formula & functional & remark & result \\
\hline
a-Hf–Zr–Ti–O (18.3 at.% Hf, 8.7 at.% Zr, 6.3 at.% Ti and 66.7 at.% O) & r²SCAN+rVV10 & a learned potential made the glass; this method failed its lab check; its conductivities tend to be low & Allen–Feldman thermal conductivity κ_AF at T = 100 K 0.419 W m-1 K-1; Allen–Feldman thermal conductivity κ_AF at T = 150 K 0.596 W m-1 K-1; Allen–Feldman thermal conductivity κ_AF at T = 200 K 0.732 W m-1 K-1; Allen–Feldman thermal conductivity κ_AF at T = 250 K 0.831 W m-1 K-1; Allen–Feldman thermal conductivity κ_AF at T = 400 K 0.992 W m-1 K-1; Allen–Feldman thermal conductivity κ_AF at T = 500 K 1.04 W m-1 K-1 \\
a-Zr–Si–Sr–O (26.1 at.% Zr, 5.2 at.% Si, 3.1 at.% Sr and 65.6 at.% O) & r²SCAN+rVV10 & a learned potential made the glass; this method failed its lab check; its conductivities tend to be low & Allen–Feldman thermal conductivity κ_AF at T = 600 K 1.07 W m-1 K-1 \\
amorphous Sn64W20Al16 oxide & r²SCAN+rVV10 & a learned potential made the glass; this method failed its lab check; its conductivities tend to be low & Allen–Feldman thermal conductivity κ_AF at T = 100 K 0.372 W m-1 K-1; Allen–Feldman thermal conductivity κ_AF at T = 150 K 0.493 W m-1 K-1; Allen–Feldman thermal conductivity κ_AF at T = 200 K 0.578 W m-1 K-1; Allen–Feldman thermal conductivity κ_AF at T = 250 K 0.639 W m-1 K-1; Allen–Feldman thermal conductivity κ_AF at T = 400 K 0.740 W m-1 K-1; Allen–Feldman thermal conductivity κ_AF at T = 500 K 0.773 W m-1 K-1 \\
amorphous C53H47 at 1.947 g/cm³ & r²SCAN+rVV10 & a learned potential made the glass; the glass is under strong stress; this method failed its lab check; its conductivities tend to be low & Allen–Feldman thermal conductivity κ_AF at T = 600 K 1.53 W m-1 K-1 \\